Simulation summary

## RuPtP (F-43m), -1% biaxial strain in the (110) plane
PBEsol+DMFT results
electronic specific heat coefficient: 2.532 mJ/(mol K²)

## Cr$_2$C (#70)
PBEsol+DMFT results
electronic specific heat coefficient: 5.661 mJ/(mol K²)

## Zr$_2$TiGa$_2$(101) slab (#127), 6.6 Å thin film
PBEsol+DMFT results
electronic specific heat coefficient: 13.045 mJ/(mol K²)

## CaVIrGe2 (I-4m2)
PBEsol+DMFT results
electronic specific heat coefficient: 27.625 mJ/(mol K²)

## YRu$_2$GeP (#107)
PBEsol+DMFT results
electronic specific heat coefficient: 4.235 mJ/(mol K²)

## TiSn (#62)
PBEsol+DMFT results
electronic specific heat coefficient: 1.358 mJ/(mol K²)

## TiTaSb (#139)
PBEsol+DMFT results
electronic specific heat coefficient: 4.983 mJ/(mol K²)

## Co$_2$NiTe$_6$ (#162), two-dimensional crystal, 1L
PBEsol+DMFT results
electronic specific heat coefficient: 12.636 mJ/(mol K²)

## 1T-PdSe$_2$
PBEsol+DMFT results
electronic specific heat coefficient: 3.048 mJ/(mol K²)

## NaVCoP$_2$ (#119)
PBEsol+DMFT results
electronic specific heat coefficient: 26.340 mJ/(mol K²)

## YCuO3 (R-3c)
PBEsol+DMFT results
electronic specific heat coefficient: 4.095 mJ/(mol K²)

## FeNi$_4$In$_5$ (#123)
PBEsol+DMFT results
electronic specific heat coefficient: 42.05 mJ/(mol K²)

## CsFeSb (#129), pressure: 4 GPa
PBEsol+DMFT results
electronic specific heat coefficient: 14.418 mJ/(mol K²)

## HfPdNiAl (F-43m)
PBEsol+DMFT results
electronic specific heat coefficient: 6.796 mJ/(mol K²)

## La3LuCo4Sn2 (Amm2), at 3 GPa
PBEsol+DMFT results
electronic specific heat coefficient: 31.80 mJ/(mol K²)

## Co4AgNiAl2 (Cmmm)
PBEsol+DMFT results
electronic specific heat coefficient: 87.04 mJ/(mol K²)

## BaMg$_2$LaFe (#123), under biaxial strain of +2% in the (001) plane, other dimensions fixed
PBEsol+DMFT results
electronic specific heat coefficient: 13.380 mJ/(mol K²)

## PtPdAgIn (#47)
PBEsol+DMFT results
electronic specific heat coefficient: 2.160 mJ/(mol K²)

## SrCaCoAl (#8)
PBEsol+DMFT results
electronic specific heat coefficient: 9.992 mJ/(mol K²)

## HfZrTiTe$_6$ (#156)
PBEsol+DMFT results
electronic specific heat coefficient: 6.156 mJ/(mol K²)

## CoPt$_2$In$_3$ (#164)
PBEsol+DMFT results
electronic specific heat coefficient: 44.982 mJ/(mol K²)

## SrNi$_2$P$_2$ (#139), biaxially strained by +1.2% in the (110) plane
PBEsol+DMFT results
electronic specific heat coefficient: 8.195 mJ/(mol K²)

## CoPt4Cu7 (P2/m)
PBEsol+DMFT results
electronic specific heat coefficient: 48.14 mJ/(mol K²)

## Pd$_3$NiZn$_2$ (#123)
PBEsol+DMFT results
electronic specific heat coefficient: 26.484 mJ/(mol K²)